When Mo$_{2}$O$_{8}$V (space group P$\bar{3}$m1) is calculated with r2SCAN+rVV10, the unit-cell volume (Z = 1) is 158.3 Å³ and the volume per atom is 14.39 Å³. When TaPd (space group Pm-3m) is calculated with vdW-DF3-opt1, the cell volume V is 32.89 Å³, the number of formula units Z is 1 and the volume per atom is 16.45 Å³. We ran rev-vdW-DF2 on CdI2-type GeI$_{2}$ (space group P$\bar{3}$m1) and found that its volume of the conventional unit cell (Z = 1) is 107.6 Å³. When N$_{2}$NaU (space group R$\bar{3}$m) is calculated with hybrid DFT (HSE06), the cell volume V (hexagonal axes, Z = 3) is 179.8 Å³.